Task: estimate the r2SCAN meta-GGA result for Cr2Mn4GeSiC2 (Amm2).
Answer: volume of the unit cell 231.8 Å³ and number of formula units Z 2

Task: estimate the PET-MAD-S 1.6 (machine-learned potential) result for InGaAlN$_3$ (P3m1).
Answer: volume of the unit cell 148.6 Å³ and number of atoms in the cell 12

Q: What does r2SCAN meta-GGA give for ZrMoB3 (Cmcm)?
A: The volume of the unit cell is 205.2 Å³ and the number of formula units Z is 4.

Task: estimate the MACE-MPA-0 (machine-learned potential) result for BAl$_6$P$_6$Sb (R3m).
Answer: volume of the unit cell (hexagonal axes) 863.0 Å³ and number of formula units Z 3

Q: What does GGA-PBEsol give for Au2LiSb (P4/mmm)?
A: The volume of the unit cell (Z = 1) is 72.72 Å³ and the volume per atom is 18.18 Å³.

Q: What does MACE-MPA-0 (machine-learned potential) give for NbTiN$_2$ (P-6m2)?
A: The volume of the unit cell is 40.64 Å³, the number of formula units Z is 1 and the volume per atom is 10.16 Å³.

Q: What does r2SCAN+rVV10 give for NdDy$_3$ (P6$_3$/mmc)?
A: The volume of the unit cell (8 atoms) is 260.2 Å³.

Task: estimate the r2SCAN meta-GGA result for Mn$_3$Fe$_3$O$_8$ (R-3m).
Answer: volume of the unit cell (hexagonal axes, 42 atoms) 449.8 Å³ and volume per atom 10.71 Å³